## K<sub>2</sub>RuO<sub>2</sub>F (space group P-3m1)
LDA (VWN) results
remark: another spin order may be lower
total magnetic moment per formula unit: 0.54 μB

## Ba<sub>2</sub>La<sub>2</sub>GeS<sub>3</sub> (space group Pmma)
DFT (PBEsol) results
total magnetic moment per formula unit: 0.00 μB

## Co<sub>9</sub>Ti<sub>3</sub>Si<sub>16</sub>B<sub>2</sub>O<sub>50</sub> (space group Cm)
r2SCAN+U+rVV10 results
remark: the magnetic order is undecided
total magnetic moment per formula unit: 27.00 μB

## LaAcGaN<sub>3</sub> (space group C2/c)
r2SCAN+rVV10 results
total magnetic moment per formula unit: 0.00 μB

## Ag<sub>3</sub>NbSe<sub>4</sub> (space group P-43m)
r2SCAN meta-GGA results
total magnetic moment per formula unit: 0.00 μB

## AlB2-type CrB2 (space group P6/mmm)
r2SCAN meta-GGA results
remark: other calculations of this phase find no net moment
total magnetic moment per formula unit: 2.02 μB

## Re<sub>2</sub>MoS<sub>4</sub>Se<sub>2</sub> (space group P-6m2)
HSEsol results
remark: another spin order may be lower
total magnetic moment per formula unit: 1.03 μB

## Mg<sub>3</sub>CdMnZnO<sub>6</sub> (space group Cm)
DFT (PBEsol) results
remark: another spin order may be lower
total magnetic moment per formula unit: 4.96 μB

## Ti<sub>3</sub>VC<sub>4</sub> (space group R-3m)
r2SCAN meta-GGA results
total magnetic moment per formula unit: 0.00 μB

## Sr<sub>3</sub>MgSe<sub>4</sub> (space group P4/mmm)
r2SCAN+rVV10 results
total magnetic moment per formula unit: 0.00 μB

## AuInS2 (space group R-3m)
r2SCAN+rVV10 results
total magnetic moment per formula unit: 0.00 μB

## Rb<sub>2</sub>CuAs (space group Cmcm)
r2SCAN meta-GGA results
total magnetic moment per formula unit: 0.00 μB

## Ca<sub>3</sub>ZnFe<sub>12</sub>Ti<sub>16</sub>O<sub>48</sub> (space group P1)
r2SCAN+U results
remark: the magnetic order is undecided
total magnetic moment per formula unit: 48.0 μB

## MnCrF<sub>6</sub> (space group R-3)
r2SCAN meta-GGA results
remark: other calculations of this phase find no net moment
total magnetic moment per formula unit: 7.00 μB

## MgAl<sub>2</sub>Po<sub>4</sub> (space group P-3m1)
r2SCAN+rVV10 results
total magnetic moment per formula unit: 0.00 μB

## WMo<sub>2</sub>NiB<sub>3</sub> (space group Cmcm)
DFT-LDA results
total magnetic moment per formula unit: 0.00 μB

## CuFeS2 (space group I-42d)
DFT (PBEsol) results
remark: in its own antiferromagnetic order
total magnetic moment per formula unit: 0.00 μB

## K<sub>2</sub>YSbSe<sub>4</sub> (space group P2/m)
r2SCAN+rVV10 results
total magnetic moment per formula unit: 0.00 μB

## K<sub>2</sub>MgPb (space group Cmcm)
r2SCAN meta-GGA results
total magnetic moment per formula unit: 0.00 μB

## Pd<sub>6</sub>CoPtNi<sub>4</sub> (space group Amm2)
DFT (PBEsol) results
remark: another spin order may be lower
total magnetic moment per formula unit: 7.26 μB

## Na<sub>3</sub>CoPd<sub>3</sub>O<sub>8</sub> (space group C2/m)
r2SCAN+U results
total magnetic moment per formula unit: 0.00 μB

## 1T-VTe2 (space group P-3m1)
MS2 results
remark: other calculations of this phase find no net moment
total magnetic moment per formula unit: 1.29 μB

## AgGa<sub>7</sub>Si<sub>8</sub>O<sub>28</sub> (space group P1)
r2SCAN meta-GGA results
total magnetic moment per formula unit: 2.00 μB

## Ba<sub>3</sub>SbI<sub>3</sub> (space group I4<sub>1</sub>32)
r2SCAN+rVV10 results
total magnetic moment per formula unit: 0.00 μB

## Hf<sub>6</sub>Al<sub>2</sub>N (space group Fm-3m)
DFT (PBEsol) results
total magnetic moment per formula unit: 0.00 μB

## HfPd<sub>2</sub>CdSb<sub>2</sub> (space group I-42d)
r2SCAN meta-GGA results
total magnetic moment per formula unit: 0.00 μB

## CoNi2Cu3 (space group Pm)
DFT (PBEsol) results
remark: another spin order may be lower
total magnetic moment per formula unit: 2.34 μB

## TiTaRu<sub>2</sub> (space group Fm-3m)
r2SCAN meta-GGA results
total magnetic moment per formula unit: 0.00 μB